Simulation summary

Al1 Cu4 In3 Se8 [P1], (001)-oriented surface, Cu termination above Se and, on the other side, Se termination above In and Se / r2SCAN meta-GGA / mean surface energy γ 0.44 J/m² / mean tensile surface stress τ (in-plane average) 0.0 N/m
Al1 Ca8 Ga2 [C2/m], (100)-oriented surface, half a layer of Ca termination above Ca and Al and, on the other side, half a layer of Ca termination above Ca and Ga / r2SCAN meta-GGA / mean surface energy γ 0.66 J/m² / mean tensile surface stress τ (in-plane average) 0.7 N/m
Li2TaO3 [Immm], (101) surface, ending in TaO over Li and, on the other side, ending in LiO over O / r2SCAN meta-GGA / mean surface energy γ 0.99 J/m² / mean tensile surface stress τ (in-plane average) 0.4 N/m
Ti7SiN8 [Fm-3m], (111) surface, ending in N over N (out of 3 N) and Ti3Si and, on the other side, ending in 2 N (out of 3 N) over 4 Ti / r2SCAN meta-GGA / mean surface energy γ 2.54 J/m² / mean tensile surface stress τ (in-plane average) 0.2 N/m
V3Co [Pm-3n], (111) surface, ending in 3 V over Co and, on the other side, ending in Co over 3 V / r2SCAN meta-GGA / mean surface energy γ 3.29 J/m² / mean tensile surface stress τ (in-plane average) 3.1 N/m
Ti2InC [P63/mmc], (10-11) surface, ending in Ti over C and, on the other side, ending in In over Ti and C / r2SCAN meta-GGA / mean surface energy γ 2.03 J/m² / mean tensile surface stress τ (in-plane average) 1.8 N/m
zeta-Cu₁₀Sn₃ [P6₃/m], (10-11)-oriented surface, half a layer of Cu termination above Sn and, on the other side, half a layer of Cu termination above Cu / r2SCAN meta-GGA / mean surface energy γ 1.21 J/m² / mean tensile surface stress τ (in-plane average) 1.7 N/m
Fe2 Ge2 Ho1 [I4/mmm], (001)-oriented surface, Ho termination above Ge and, on the other side, Ge termination above 2 Fe / r2SCAN meta-GGA / mean surface energy γ 1.68 J/m² / mean tensile surface stress τ (in-plane average) 0.1 N/m
Bi2 Sr1 Zn1 [I4/mmm], (101)-oriented surface, Bi termination above Zn and, on the other side, Bi termination above Bi and Zn / r2SCAN+rVV10 / mean surface energy γ 0.58 J/m² / mean tensile surface stress τ (in-plane average) 0.7 N/m
Hf1 N2 Sc1 [R-3m], (10-11)-oriented surface, Sc termination above N and, on the other side, N termination above Hf / r2SCAN meta-GGA / mean surface energy γ 2.53 J/m² / mean tensile surface stress τ (in-plane average) 0.2 N/m
Al3 Ba5 Ga2 Sn1 [P-6m2], (10-10)-oriented surface, 2 Ba termination above 2 Al and, on the other side, Al termination above Ba₂Sn / r2SCAN meta-GGA / mean surface energy γ 0.67 J/m² / mean tensile surface stress τ (in-plane average) 0.5 N/m
B2 SmTl, (100)-oriented surface, Sm termination above Tl and, on the other side, Tl termination above Sm / r2SCAN meta-GGA / mean surface energy γ 1.12 J/m² / mean tensile surface stress τ (in-plane average) 0.6 N/m
YB12 [Fm-3m], (100) surface, ending in 4 B over 4 B and, on the other side, ending in YB4 over 4 B / r2SCAN meta-GGA / mean surface energy γ 2.72 J/m² / mean tensile surface stress τ (in-plane average) 2.1 N/m
Ca3 O6 Ta1 [R-3], (10-11)-oriented surface, CaO₂ termination above Ta and, on the other side, O termination above Ca / r2SCAN meta-GGA / mean surface energy γ 0.81 J/m² / mean tensile surface stress τ (in-plane average) 0.0 N/m
Ti3SiO [Cmcm], (001) surface, ending in Ti over O and, on the other side, ending in TiSi over Ti / r2SCAN meta-GGA / mean surface energy γ 2.30 J/m² / mean tensile surface stress τ (in-plane average) 3.3 N/m
LaAuBi2 [P4/nmm], (001) surface, ending in La over Bi and, on the other side, ending in 2 Bi over La / r2SCAN+rVV10 / mean surface energy γ 0.87 J/m² / mean tensile surface stress τ (in-plane average) 0.1 N/m
Se1 Si1 Th1 [I4/mmm], (103)-oriented surface, Si termination above Se and, on the other side, Se termination above Th / r2SCAN meta-GGA / mean surface energy γ 1.16 J/m² / mean tensile surface stress τ (in-plane average) 1.5 N/m
Al8 Hf1 Sc3 [R3m], (01-12)-oriented surface, 2 Sc termination above 2 Al and, on the other side, 6 Al termination above ScHf / r2SCAN meta-GGA / mean surface energy γ 1.46 J/m² / mean tensile surface stress τ (in-plane average) 1.6 N/m
O12 Ta2 Y5 [C2/m], (001)-oriented surface, 2 O termination above Y and, on the other side, Y termination above 2 O / r2SCAN meta-GGA / mean surface energy γ 1.24 J/m² / mean tensile surface stress τ (in-plane average) -0.6 N/m
Au2 Mn1 [I4/mmm], (101)-oriented surface, Mn termination above Au and, on the other side, Au termination above Au / r2SCAN meta-GGA / mean surface energy γ 1.35 J/m² / mean tensile surface stress τ (in-plane average) 1.0 N/m
L12 MgAg₃, (100)-oriented surface, 2 Ag termination above MgAg and, on the other side, MgAg termination above 2 Ag / r2SCAN meta-GGA / mean surface energy γ 1.00 J/m² / mean tensile surface stress τ (in-plane average) 1.1 N/m
B2 Mg2 Rh5 Ti1 [P4/mbm], (110)-oriented surface, B termination above MgRh₂ and, on the other side, 2 Rh termination above Mg₂Rh₂B₂ / r2SCAN meta-GGA / mean surface energy γ 2.25 J/m² / mean tensile surface stress τ (in-plane average) 0.8 N/m
NdAuIn [P-62m], (11-21) surface, ending in half a plane of AuIn over Nd and, on the other side, ending in half a plane of AuIn over 2 Au / r2SCAN meta-GGA / mean surface energy γ 1.09 J/m² / mean tensile surface stress τ (in-plane average) 1.0 N/m
cuprous oxide (Cu₂O) [P2₁/m], (120)-oriented surface, 2 Cu termination above O and, on the other side, O termination above 2 Cu / r2SCAN meta-GGA / mean surface energy γ 0.71 J/m² / mean tensile surface stress τ (in-plane average) 0.6 N/m